Calculated properties

Task: estimate the DFT-HSE06 result for Cl migration by the interstitial mechanism in LiTaO3 (R3c) (rhombohedral, charge -1) (remark: In r2SCAN another form that isn't compact lies up to 0.3 eV below the one that the barrier counts from).
Answer: migration barrier in all three dimensions 1.02 eV

Q: What does HSE06 on a learned potential's paths give for tellurium vacancy (v$_\text{Te}$) diffusion in tellurobismuthite (Bi$_{2}$Te$_{3}$) (ion charge: -2, path: the easiest)?
A: The activation energy for migration is 1.09 eV.

Task: estimate the DFT-HSE06 result for indium-vacancy-assisted migration of indium-site iron in zinc-blende InP (charge state -3, unpaired electrons: 5).
Answer: migration barrier in all three dimensions 1.65 eV and highest solute-jump saddle-point energy E$_{sp}$ 1.34 eV

Q: What does DFT-HSE06 give for Al$_\text{i}$ diffusion in polar orthorhombic HfO$_{2}$ (charge state +1) (remark: this method missed its lab check)?
A: The [0 0 1] migration barrier is 2.29 eV.

Task: estimate the DFT-r2SCAN result for Zn migration by the vacancy mechanism in TaC (Fm-3m) (rock-salt, on Ta's site, paired with a vacancy of Ta) (remark: The lowest form has the vacancy as far from the guest as the definition allows, so they may repel, and be kept together only by the definition).
Answer: migration barrier in all three dimensions 4.64 eV and highest solute-jump saddle-point energy E$_{sp}$ 0.72 eV

Task: estimate the DFT-HSE06 result for Mg$_\text{i}$ diffusion in zinc-blende GaP (charge state +2).
Answer: migration energy for three-dimensional diffusion 1.05 eV

Task: estimate the DFT-HSE06 result for Cl$_\text{i}$ diffusion in zinc-blende ZnSe (charge state +1) (remark: this method missed its lab check).
Answer: migration energy for three-dimensional diffusion 0.61 eV

Task: estimate the DFT-HSE06 result for N migration by the vacancy mechanism in TiO2 (I41/amd) (anatase, on O's site, paired with a vacancy of O, charge +1) (remark: The lowest form's or the saddle's largest moves, in the smaller cell and then in HSE06, add up to over 0.8 Å, so HSE06's value is less sure).
Answer: [0 1 0] migration barrier 1.80 eV and highest solute-jump saddle-point energy E$_{sp}$ 0.50 eV

Q: What does DFT-HSE06 give for Hf migration by the interstitial mechanism in SrTiO3 (I4/mcm) (tetragonal, charge +3, unpaired electrons: 1)?
A: The migration barrier in all three dimensions is 2.76 eV.

Q: What does DFT-r2SCAN give for W$_\text{i}$ diffusion in zinc-blende ZnTe (charge state 0, unpaired electrons: 4) (remark: The search reached its limit of time before it had tried every likely hop, so a lower path is likelier than usual; this method missed its lab check)?
A: The migration energy for three-dimensional diffusion is 0.79 eV.

Task: estimate the DFT-r2SCAN result for ruthenium-vacancy-assisted migration of ruthenium-site zinc in hcp Ru.
Answer: migration barrier in all three dimensions 2.14 eV, highest solute-jump saddle-point energy E$_{sp}$ 0.92 eV, activation energy for diffusion (E$_{a}$) 4.72 eV, energy required to form a vacancy 2.89 eV and dopant–vacancy binding energy (positive for a bound pair) 0.31 eV

Q: What does DFT-r2SCAN give for aluminum-vacancy-assisted migration of aluminum-site magnesium in wurtzite AlN (charge state -4) (remark: The guest and the vacancy have formal charges of one sign, so they may repel, and be kept together only by the definition)?
A: The migration energy in the (0 0 1) plane is 2.38 eV, the highest solute-jump saddle-point energy E$_{sp}$ is 1.51 eV and the upper limit of the migration energy for three-dimensional diffusion is 2.82 eV.